When Li3VTe3S (R3m) is calculated with GGA-PBE, the unit cell volume (hexagonal axes, Z = 3) is 798.5 Å³.